| crystal | space group | case | method | remark | result |
|---|---|---|---|---|---|
| L12 scandium trialuminide | Pm3̄m, No. 221 | - | PBEsol | - | density of states within about 0.2 eV of the Fermi level 0.316 states/eV per atom; Drude plasma energy (mean over directions) 5.751 eV; resistivity times mean free path, ρλ (mean over directions) 13.14 10⁻¹⁶ Ω m² |
| MnFeNi | P3m1 | - | r2SCAN | - | density of states within about 0.2 eV of the Fermi level 1.191 states/eV per atom; mean Fermi velocity 2.919 10⁵ m/s |
| InGaNAs | Pmm2 | - | PBE | - | density of states within about 0.2 eV of the Fermi level 0.235 states/eV per atom; mean Fermi velocity 5.147 10⁵ m/s |
| Co4HfZrSi4 | C2/m | (010) surface, 5.5 Å film | RPBE | - | density of states within about 0.2 eV of the Fermi level 0.999 states/eV per atom |
| titanium | P6/mmm, No. 191 | +1% strain along the [11̄00] axis, no transverse cell relaxation | PBE | - | density of states within about 0.2 eV of the Fermi level 0.940 states/eV per atom; mean Fermi velocity 2.230 10⁵ m/s |
| ordered Zr₀.₅Ti₀.₅WN₂ | I4̄m2, No. 119 | at the lattice parameters of ZrTiNb₂N₄ | PBEsol | - | density of states within about 0.2 eV of the Fermi level 0.552 states/eV per atom |
| TiWRuCu | P4mm, No. 99 | - | PBE | - | density of states within about 0.2 eV of the Fermi level 0.466 states/eV per atom; mean Fermi velocity 3.712 10⁵ m/s |
| L10 NiCu | - | - | MS2 | doubtful | density of states within about 0.2 eV of the Fermi level 0.971 states/eV per atom |